Calculated properties

r2SCAN+U predicts that MnFeTi2O6 in P1 has a vibrational entropy (50 K) of 7 J/(mol K), a vibrational entropy (100 K) of 35 J/(mol K), a vibrational entropy (200 K) of 110 J/(mol K), a vibrational entropy (298 K) of 179 J/(mol K), a vibrational entropy (600 K) of 329 J/(mol K) and a vibrational entropy (1000 K) of 450 J/(mol K).